First-principles data

crystal, space group, system, method, holes' deformation potential [eV]
tetragonal Cu4GeO4, "I-4m2, No. 119", "temperature: 300, bands: hse06, carriers: holes, doping: 19", "strained cells' levels (r2SCAN, without spin-orbit coupling)", 2.0
monoclinic Cd3Se2S, "Cc, No. 9", -, "strained cells' levels (r2SCAN, without spin-orbit coupling)", 1.7
MgZnSi2P4, I-4, -, "strained cells' levels (r2SCAN, without spin-orbit coupling)", 1.8
CuSbTeSe, Pnma, "temperature: 600, bands: hse06, carriers: holes, doping: 19", "strained cells' levels (r2SCAN, without spin-orbit coupling)", 1.1